DFT results

Calculations on a P vacancy (V_P) in hexagonal Li3P [P63/mmc, hexagonal] with r2SCAN with HSE06 band edges (remark: further charges may be stable) yield a zero-phonon line for electron capture in charge state +2 of 0.83 eV, a lattice reorganization energy λ (e⁻ capture, initial q = +2) of 0.32 eV, a mean phonon energy ħω for electron capture at q = +2 of 47 meV, a lower bound on the HR factor for electron capture at charge +2 of 6.9, a classical barrier for nonradiative electron capture in the +2 charge state of 0.20 eV and a luminescence peak if a centre of charge +2 captures an electron radiatively of 0.50 eV.